## rhombohedral HfPt2Se6 (R-3)
HSE06+D3(BJ) results
cell volume per atom: 21.5 Å³/atom